Calculated properties

P63/mmc GaSe(0001) on Cmcm Ta3N5(001) / r2SCAN+rVV10 with HSE06 band edges / valence-band offset (GaSe minus Ta3N5) -0.63 eV / conduction-band offset (GaSe minus Ta3N5) -1.07 eV
PbTiSnO6 [#2] / HSE06 / calculated direct gap Eg^dir 3.11 eV
Ni2PtZn4 [#139] / r²SCAN / mean atomic volume 13.9 Å³/atom
LiAl(CN2)2 [#60], (001) facet / r²SCAN / E_surf 0.61 J/m^2
CoFeCrO4 [#74] / r²SCAN / mean Co spin magnetic moment including the spin polarization it induces 2.81 μ_B / mean Fe spin magnetic moment including the spin polarization it induces 4.58 μ_B / mean Cr spin magnetic moment including the spin polarization it induces 2.78 μ_B
Ca2MgZn [#123] / r²SCAN (remark: metallic, and in good metals electrons carry most of the heat) / ratio of bulk modulus to shear modulus 1.62 / speed of sound (longitudinal) 4.65 km s⁻¹ / shear sound velocity 2.71 km s⁻¹ / Debye sound velocity vD 3.00 km s⁻¹ / θD 296 K / amorphous limit of the lattice thermal conductivity 0.61 W m⁻¹ K⁻¹
AlCrGeO6 [#102] / r2SCAN+U / Al 3p projected DOS at the Fermi level (states/eV per Al atom) 0.009 / Cr 3d projected DOS at the Fermi level (states/eV per Cr atom) 0.28 / Ge 4s projected DOS at the Fermi level (states/eV per Ge atom) 0.001 / Ge 4p projected DOS at the Fermi level (states/eV per Ge atom) 0.008 / O 2p projected DOS at the Fermi level (states/eV per O atom) 0.070
YScRuPt [#99] / r²SCAN / K0 136 GPa
stephanite (Ag5SbS4) / PBE+D3 / formation energy from the elements -0.11 eV/atom
AuBe2 [#139] / PBEsol / mean atomic volume 11.1 Å³/atom
Cs3K2AgSb2 [#166], -4.5% isotropic strain within the (0001) plane / r²SCAN / softest optical mode frequency at q = 0 (negative if unstable) 43.09 cm-1
junction between LaGaxSc1−xO3 (x = 0.75) and K0.5Ag0.5Nb0.75Sb0.25O3 on K0.5Ag0.5TaO3(001) / a dielectric-dependent hybrid + spin-orbit coupling / valence-band offset (LaGa0.75Sc0.25O3 minus K0.5Ag0.5Nb0.75Sb0.25O3) -0.151 eV / calculated Eg(LaGa0.75Sc0.25O3) 6.40 eV / calculated Eg(K0.5Ag0.5Nb0.75Sb0.25O3) 2.97 eV
Zr6TlAl6C9Sb2 [P-3m1] / r²SCAN / net spin moment 0.00 μB/atom
Im-3m V(110) on P63/mmc InSe(0001) / r2SCAN+rVV10 / minimum interfacial distance 2.40 Å / interfacial dipole energy -0.0597 eV
CsRbAuF6 [#8] / r²SCAN / Cs 5p orbital occupancy per atom 5.9 / DOS-weighted average of E − E_VBM over occupied Cs 5p states -5.57 eV / Rb 4p orbital occupancy per atom 6.0 / DOS-weighted average of E − E_VBM over occupied Rb 4p states -8.56 eV / Au 5d orbital occupancy per atom 8.3 / DOS-weighted average of E − E_VBM over occupied Au 5d states -4.83 eV
P6/mmm LaZn5(0001) on Fddd RuAl2(001) / r2SCAN+rVV10 with HSE06 band edges (remark: this method failed a lab check: a barrier's change between two metals on one substrate) / Schottky barrier Φn 0.73 eV / Schottky barrier Φp -0.14 eV